Computed values

When NbPt2Zn in P4/mmm is calculated with r²SCAN, the CIELAB lightness is 81, the a* value is -2, the b* value is 5 and the metric chroma C*ab is 5.
When Sc3Ir3Ge2B in P-62m is calculated with r²SCAN, the CIELAB lightness is 76, the a* value is 1, the b* value is 11 and the metric chroma C*ab is 11.
When Sc6IrPd5 in Cmmm is calculated with r²SCAN, the CIELAB lightness is 71, the a* value is 5, the b* value is 22 and the metric chroma C*ab is 22.
When Y2CuZn7 in P-4m2 is calculated with r²SCAN, the CIELAB lightness is 82, the a* value is 7, the b* value is 24 and the metric chroma C*ab is 25.
When Fe3Ge in Pm-3m is calculated with r²SCAN, the CIELAB lightness is 82, the a* value is -1, the b* value is 8 and the metric chroma C*ab is 8.
We ran r²SCAN on YAl in Cmcm and found that its CIELAB lightness is 79, its a* value is 1, its b* value is 5 and its metric chroma C*ab is 5.
We ran r²SCAN on Au4Zn2In in Cmcm and found that its CIELAB lightness is 91, its a* value is 0.00, its b* value is 0.00 and its metric chroma C*ab is 0.00.
When VMo2B2 in Cmmm is calculated with r²SCAN, the CIELAB lightness is 77, the a* value is 3, the b* value is 1 and the metric chroma C*ab is 3.